a learned potential, quasi-harmonic to first order, on a structure that the potential relaxed and DFT didn't run on Mo2CoGa2B2 (Cmmm, no. 65) finished: orientationally averaged coefficient of linear thermal expansion α at 300 K from a machine-learned interatomic potential = 10.0 ppm/K, MLIP-predicted mean CLTE, 300 K to 1000 K = 11.0 ppm/K, mean Grüneisen constant at 300 K using a machine-learned force field = 2.08, thermal pressure coefficient αK_T at 300 K (MLIP) = 6.20 MPa/K, linear thermal expansion coefficient along the a axis at 300 K from a machine-learning potential = 9.1 ppm/K, α_b (300 K, MLIP) = 10.3 ppm/K
DFT (r2SCAN) run on Mo2RuCu (P4mm, no. 99) finished: calculated bandgap = 0.00 eV
PW91 run on PdAuBi8 (C222, no. 21) finished: density of states N(E) averaged over approximately E_F ± 0.4 eV = 0.546 states/eV per atom
r2SCAN+rVV10 run on ThNiAsN (P4/nmm, no. 129) finished: theoretical density = 9.30 g cm⁻³, energy relative to competing phases = -119 meV atom⁻¹, cohesive energy of the solid = 6.10 eV atom⁻¹, DOS at the Fermi level = 0.38 per eV per atom
DFT (r2SCAN) run on CsSrAsO4 (Cmcm, no. 63) finished: formation energy per atom = -2.20 eV atom⁻¹
DFT (r2SCAN) run on ZnPt(CN)4 (P4_2/mcm, no. 132) finished: theoretical density = 3.14 g cm⁻³, energy relative to competing phases = 225 meV atom⁻¹, cohesive energy of the solid = 5.58 eV atom⁻¹
MACE-MPA-0 (machine-learned potential) run on Lu (P6_3/mmc, no. 194), (0001) in-plane biaxial strain of +3% finished: frequency of the lowest Γ-point optical mode (negative values denote imaginary frequencies) = 55.65 cm⁻¹
DFT-PBEsol run on InGa2N3 (P3m1, no. 156) finished: C33 = 345.7 GPa, C44 = 65.92 GPa, Poisson's ratio (Voigt–Reuss–Hill average) = 0.290, calculated Vickers hardness (empirical relation) = 12.03 GPa, longitudinal wave speed c_L in a polycrystal = 6.464 km/s, transverse sound velocity v_t of the polycrystalline aggregate = 3.514 km/s
DFT-PBEsol run on B1 NbC, (111) in-plane biaxial strain of +1.6% finished: frequency of the lowest Γ-point optical mode (negative values denote imaginary frequencies) = 518.1 cm⁻¹, basal-plane ρ_e-ph at 300 K = 20.92 μΩ cm, phonon-limited resistivity along the c axis at 300 K = 19.42 μΩ cm, total EPC strength λ = 0.866, electronic MFP λ_e (T = 300 K) = 3.650 nm; vs lab value: unstrained NbC (Fm-3m): resistivity = 19 μΩ cm, electron–phonon coupling constant = 0.61; unstrained NbC (cubic, Fm-3m): resistivity = 51 μΩ cm
PET-OMat-S (machine-learned potential) run on AlB2-type MgB2, (11-20)-plane biaxial strain: -2.4%, cell clamped out of plane (remark: without LO-TO splitting) finished: maximum zone-center phonon frequency (no LO-TO splitting) = 713 cm⁻¹
a learned potential, quasi-harmonic to first order, on a structure that the potential relaxed and DFT didn't run on MgSn2F6 (C2/c, no. 15) finished: orientationally averaged coefficient of linear thermal expansion α at 300 K from a machine-learned interatomic potential = 29.2 ppm/K, mean Grüneisen constant at 300 K using a machine-learned force field = 0.50, thermal pressure coefficient αK_T at 300 K (MLIP) = 0.90 MPa/K
r2SCAN+U run on Cs2KCeI6 (Fm-3m) finished: theoretical density = 3.73 g cm⁻³, energy relative to competing phases = 39 meV atom⁻¹